First-principles data

r2SCAN+rVV10 run on monoclinic CrPSeS3 (C2/m) finished: average spin moment per Cr atom including induced moments = 3 Bohr magnetons
r2SCAN run on terbium/beryllium telluride (001) finished: interface energy = -1.64 J/m2
WC run on tetragonal BaAgSn6 (P4/mmm) finished: calculated energy band gap = 0.00 eV
r2SCAN run on orthorhombic Sc3Ni5Ga6 (Pmmn) finished: average Bader volume per Sc atom = 11.0 Å^3, average Bader volume per Ni atom = 15.5 Å^3, average Bader volume per Ga atom = 15.5 Å^3